Computed values

Calculations on orthorhombic Sr2Cu3O5 (Cmmm) with r²SCAN yield a rigidity modulus of 58.1 GPa, a Young's modulus of 149 GPa, a Poisson ratio of 0.29, a theoretical density of 5.63 g cm⁻³, a bulk modulus B of 103 GPa and a universal anisotropic index of 2.2.

Calculations on cubic ScCo4Ru (F-43m) with r²SCAN yield a rigidity modulus of 69.5 GPa, a Young's modulus of 185 GPa, a Poisson ratio of 0.33, a theoretical density of 8.26 g cm⁻³, a bulk modulus B of 187 GPa and a universal anisotropic index of 1.1.

Calculations on tetragonal V2Te (P4/nmm) with rVV10 yield a volume of 18.8 Å³/atom.

With r2SCAN+rVV10 with HSE06 band edges, we obtain for the MgI2(0001)/SrSb2O6(10-11) interface a valence-band edge of MgI2 above that of SrSb2O6 of 1.81 eV and a conduction-band edge of MgI2 above that of SrSb2O6 of 1.09 eV.

Calculations on cubic HfNbMnCo (F-43m) with r2SCAN+rVV10 (remark: doubtful: it includes the strain energy of another functional's geometry) yield a ΔEf of -0.15 eV atom⁻¹.

Calculations on monoclinic Bi5CuS8 (C2) with r2SCAN shifted to the HSE06 gap yield an index of refraction at 589 nm almost perpendicular to the ab-plane of 4.09, a principal refractive index at 589 nm (7° from a) of 4.43 and a refractive index n along [010] at λ = 589 nm of 4.74.

With r²SCAN, we obtain for tetragonal Mg2GeSiAs4 (I-4) a magnetic moment of 0.00 Bohr magnetons per atom.

With r²SCAN, we obtain for hexagonal W2Re3Os4B (P63/mmc) (NM calculation) a ΔEf of 0.01 eV atom⁻¹.

With r²SCAN, we obtain for CuAlOSe (P4/nmm) an interband contribution to ε2 at 0.5 eV of 3.7, an interband contribution to ε2 at 0.75 eV of 3.4, an interband contribution to ε2 at 1 eV of 4.2, an interband contribution to ε2 at 1.25 eV of 5.1, an interband contribution to ε2 at 1.5 eV of 6.9 and an interband contribution to ε2 at 2 eV of 9.1.

Calculations on monoclinic MnZnP2O7 (C2) with HSE06 yield a calculated bandgap of 4.51 eV.

With r²SCAN, we obtain for BiPdSbO6 (P312) an energy above the convex hull of 0.0 meV/atom, an atomisation energy per atom of 4.05 eV atom⁻¹, a theoretical density of 7.46 g cm⁻³ and an energy of formation including the spin-orbit interaction of -1.098 eV atom⁻¹.

With MS-B86bl, we obtain for HgCdTeSe (P4/mmm) a DOS within ~0.2 eV of EF of 0.366 states/eV per atom and a mean Fermi speed of 6.798 10⁵ m/s.